r²SCAN run on monoclinic RhScP (P21/m) finished: avg. Im ε_inter for λ from 800 to 2500 nm = 19
r²SCAN run on triclinic Al13Mo2 (P-1) finished: avg. Im ε_inter for λ from 800 to 2500 nm = 36
r²SCAN run on monoclinic Al5Cu4Ni (C2/m) finished: avg. Im ε_inter for λ from 800 to 2500 nm = 21
r²SCAN run on beta-TiFeH (Pmma) finished: avg. Im ε_inter for λ from 800 to 2500 nm = 29
r²SCAN run on tetragonal Y2Ge2Bi (P4/mbm) finished: avg. Im ε_inter for λ from 800 to 2500 nm = 45
r²SCAN run on Zr3NiRhIrAl3 (P-6) finished: avg. Im ε_inter for λ from 800 to 2500 nm = 32
r²SCAN run on orthorhombic SnAgSr (Imm2) finished: avg. Im ε_inter for λ from 800 to 2500 nm = 8.2